ZrNb2Al2 (space group P4/mbm, #127) | r2SCAN+SOC | cell volume (10 atoms): 181.0 Å³
Ga2NAs (space group P3m1, #156) | GGA-PBE | unit cell volume: 69.58 Å³ | number of formula units Z: 1
TaMoN2 (space group P-3m1, #164) | SevenNet-l3i5 (machine-learned potential) | unit cell volume: 43.66 Å³ | number of formula units Z: 1
GaAlN2 (space group Pmn21, #31) | r²SCAN | cell volume: 88.48 Å³ | number of formula units Z: 2
RbKMgSnTe4 (space group P422, #89) | MACE-MPA-0 (machine-learned potential) | unit cell volume (16 atoms): 610.2 Å³
PdPtS2 (space group P2/m, #10) | MACE-MPA-0 (machine-learned potential) | cell volume: 153.5 Å³ | number of atoms in the cell: 8
Na2AsF5 (space group I4mm, #107) | HSE | unit cell volume: 230.3 Å³ | number of formula units Z: 2
Al4PAs2Sb (space group P-42m, #111) | PET-OMat-S (machine-learned potential) | unit-cell volume: 195.1 Å³ | number of formula units Z: 1
MgScS2 (space group R-3m, #166) | HSE12s | unit-cell volume (hexagonal axes): 209.4 Å³ | number of formula units Z: 3
HfCu4Be (space group R3m, #160) | r²SCAN | unit-cell volume (hexagonal axes): 223.2 Å³ | number of atoms in the cell: 18
Sc2TiIn (space group P4/mmm, #123) | r²SCAN | unit cell volume (Z = 1): 86.29 Å³
Cd2Hg2S3Se (space group Pm) | HSE | unit cell volume: 212.9 Å³ | number of atoms in the cell: 8 | volume per atom: 26.61 Å³
InAl4N2P3 (space group Cm, #8) | vdW-DF2 | conventional cell volume (20 atoms): 367.9 Å³
TiZr3SSe7 (space group P3m1, #156) | DFT-LDA | cell volume (12 atoms): 268.9 Å³ | volume per atom: 22.41 Å³
V2Ir2GeSi (space group Pm, #6) | r²SCAN | unit-cell volume (24 atoms): 381.1 Å³
CdCl2-type nickelous iodide | r²SCAN | conventional cell volume (hexagonal axes): 279.8 Å³ | number of atoms in the cell: 9